Simulation summary

* CuSeS (P213, cubic): DFT (r2SCAN) visible light transmittance of a film 200 nm thick 7 %, reflectance at 633 nm 11 %, quasi-static Q_LSPR (−ε1/ε2) at 633 nm 0.00, reflectivity difference ΔR between polarisations at λ = 633 nm 0 points
* Ce2CoRh3 (R-3m): DFT (PBE) total magnetic moment per atom 0.00 μB per atom
* Ti2Cl (R-3m, rhombohedral): r2SCAN+rVV10 density ρ 4.00 g/cm^3, energy above the lowest-energy combination of other phases 67 meV per atom, cohesion energy 4.60 eV atom⁻¹, density of states at the Fermi energy 0.53 per eV per atom
* Sr2CuO2I2 (I4/mmm, tetragonal): r2SCAN linear response, Monte Carlo linear-response Néel temperature TN 185 K
* HgMo6Se6S2 (R-3, rhombohedral): DFT (r2SCAN) E_form -0.60 eV atom⁻¹
* EuBe3Al2O7 (P1): DFT (r2SCAN) cell volume per atom 9.2 Å3/atom
* Pb(HCO2)(OH) (P-1, triclinic): r2SCAN, of the electrons alone, at long wavelengths n 1.794, birefringence magnitude 0.142
* PbBiCu4FeS6 (Pmc21, orthorhombic): DFT (r2SCAN) density ρ 6.09 g/cm^3, energy above the lowest-energy combination of other phases 6 meV per atom, cohesion energy 3.74 eV atom⁻¹; vs experiment: density 6.06 g/cm³ (miharaite, calculated from X-ray cell)
* CuPN2 (P-4m2, tetragonal): DFT (r2SCAN) total magnetic moment per atom 0.00 μB per atom
* ScTeI (F-43m, cubic): G0W0@r2SCAN (with r2SCAN's spin-orbit coupling added) theoretical minimum direct band gap (G0W0+SOC) 2.08 eV, theoretical ΔEg (direct minus fundamental, SOC-corrected G0W0) 0.00 eV
* PdTeSe (P213): DFT (r2SCAN) density ρ 7.68 g/cm^3, cohesion energy 3.26 eV atom⁻¹, density of states at the Fermi energy 0.593 per eV per atom
* Na2VS2F (P-3m1): DFT (r2SCAN) density ρ 3.08 g/cm^3, energy above the lowest-energy combination of other phases 19 meV per atom, cohesion energy 4.12 eV atom⁻¹
* Rb2Ni5Se5 (Pmmm, orthorhombic): DFT (r2SCAN) density ρ 5.64 g/cm^3, energy above the lowest-energy combination of other phases 153 meV per atom, cohesion energy 3.59 eV atom⁻¹, density of states at the Fermi energy 0.66 per eV per atom
* LaPdAl2 (Cmcm, orthorhombic): DFT (r2SCAN) elastic shear modulus 37 GPa, Young's modulus E 97 GPa
* Na2O (Fm-3m): DFT (PBEsol) density ρ 2.455 g/cm^3, mean nearest-neighbour (NN) spacing 2.388 angstrom, lattice constant a 5.515 angstrom, mean distance d_avg of the 4 nearest atoms from the Na site 2.388 angstrom; vs experiment: density 2.39 g/cm³ (298 K), a = 5.56 Å (fcc, 298 K)
* InGaAsP3 (P3m1, trigonal): PET-OMAD-S (machine-learned potential) incompressibility 62 GPa
* Ba2Au (R-3m, rhombohedral): DFT (r2SCAN) density ρ 5.19 g/cm^3, energy above the lowest-energy combination of other phases 7 meV per atom, cohesion energy 3.05 eV atom⁻¹, density of states at the Fermi energy 1.00 per eV per atom
* K2Cu2Te5 (Cmcm): r2SCAN+rVV10 density ρ 5.37 g/cm^3, energy above the lowest-energy combination of other phases 7 meV per atom, cohesion energy 3.02 eV atom⁻¹, density of states at the Fermi energy 0.07 per eV per atom
* hcp Ti, -2.4% equibiaxial strain in (0001): PET-OMAD-S (machine-learned potential) wavenumber of the lowest-lying optical phonon at the Brillouin zone centre (negative if imaginary) 116.0 cm^-1
* MoSiC2 (P-4m2, tetragonal): DFT (LDA) (remark: doubtful: it includes the strain energy of another functional's geometry) E_form 0.42 eV atom⁻¹
* RaNiI6 (R-3, rhombohedral), non-spin-polarized: r2SCAN+rVV10 cell volume per atom 36.1 Å3/atom
* TiSSe (P3m1), sheet, 2 layers: DFT (LDA) cleaving energy 0.31 J/m^2
* SnO (Pmn21, orthorhombic), atomically thin sheet, 3 monolayers: PBE+D3(BJ) cleaving energy 0.41 J/m^2
* KMo3Te9 (Cm, monoclinic): r2SCAN+rVV10 E_form -0.27 eV atom⁻¹